Computed values

Rb6AgF12 (R-3) by r2SCAN meta-GGA → saturation magnetisation μ_0M_s 0.028 T
La2Ni2Zn (Immm), (011) surface, no spin by r2SCAN meta-GGA → vacuum work function 2.45 eV
VPt6Ag (P4/mmm) by r2SCAN meta-GGA → formation energy per atom -0.30 eV atom⁻¹
Tl3BiP2O8 (P-3m1) by r2SCAN meta-GGA → VB1–VB2 splitting 0.04 eV
CrLiN2(213) surface (I-42d) by r2SCAN meta-GGA → specific surface energy 1.25 J/m2
Ta3Te4(001) surface (C2/m), Te-terminated, with Ta beneath by r2SCAN meta-GGA → vacuum work function 4.64 eV
Co6FeZr2 (C2/m) by r2SCAN meta-GGA → formation energy per atom -0.15 eV atom⁻¹
tungstenite (WS2) (P63/mmc), conduction electrons by HSE06 with spin–orbit coupling → maximum PF/τ at 300 K 30 ×10¹⁰ W/(m K² s), maximum PF/τ at 600 K 75 ×10¹⁰ W/(m K² s), maximum PF/τ at 900 K 110 ×10¹⁰ W/(m K² s)
Rh3HfSc2 (P4/mmm) by r2SCAN meta-GGA → wavelength of the dip in reflectivity 420 nm, R at the reflectance dip 31 %
Ni4Cu2Pt (P-1) by N12 (remark: doubtful: it includes the strain energy of another functional's geometry) → ΔH_mix relative to PtNi6 (R-3) and PtCu6 (R-3) 18.90 meV per atom
PdNi2Nb (Pmmn) by r2SCAN meta-GGA → volume 13.2 A^3/atom
melt-quenched amorphous O66.67Si16.67Zr16.67, Li in an interstitial position (Li_i), averaged over sites by HSE06 hybrid DFT (remark: this method failed its lab check; a learned potential made the glass; the carrier often lies away from the defect) → (+1/0) defect level above the top of the valence band 4.77 eV, (+1/0) defect level below the bottom of the conduction band 0.80 eV
Ga5Pt2La4 (P2/m) by r2SCAN meta-GGA → ε2^inter(0.5 eV) 97, ε2^inter(0.75 eV) 61, ε2^inter(1 eV) 41, ε2^inter(1.25 eV) 31, ε2^inter(1.5 eV) 24, ε2^inter(2 eV) 15
CsOH (Pnma), S incorporated on the O sublattice (S_O), at the defect's most favorable μ limit by r2SCAN with HSE06 band edges (remark: further charges may be stable) → formation energy E_f of the defect with charge +2 for a Fermi level at the top of the valence band -1.98 eV, formation energy E_f of the defect with charge +1 for a Fermi level at the top of the valence band -0.53 eV, formation energy E_f of the defect with charge 0 for a Fermi level at the top of the valence band 0.87 eV
AlScYN3 (P3m1), +2% strain applied along the [0001] axis by GGA-PBEsol → elastic strain energy 5.382 meV per atom, σ_uniaxial (tensile > 0) 7.860 GPa
Mg(NO3)2·2H2O(100) surface (P21/c), O-terminated, with H beneath by r2SCAN+rVV10 → outward shift δz of outer O atoms with respect to mid-slab -0.17 Å